Calculated properties

Al1 Fe1 Ge1 in No. 107
functional: r²SCAN
volume: 13.1 Å3/atom

Al₀.₂₅Zr₀.₇₅B₂ in No. 191, random alloy
functional: r²SCAN
average aluminum–boron nearest-neighbour (NN) separation: 2.50 Å
average zirconium–boron nearest-neighbour (NN) separation: 2.53 Å

Au1 In1 Sn2 in No. 139
functional: PET-OMAD-S (machine-learned potential)
remark: doubtful: it relaxed to a cell whose proportions differ from the given one's by over 8%
volume: 23.3 Å3/atom

Cu3 Ni3 Pt2 in No. 47
functional: r²SCAN
spontaneous magnetization: 0.31 T
Fermi-level spin polarization: -46 %